{"formula": "La7Ir4Pd", "sg": "Cm", "xc": "DFT (r2SCAN)", "field gradient Vzz (Pd) [×10²¹ V/m²]": 2.63, "field gradient's asymmetry (Pd)": 0.49, "quadrupole coupling size (Pd) [MHz]": 42.0, "highest NQR line (Pd) [MHz]": 12.1}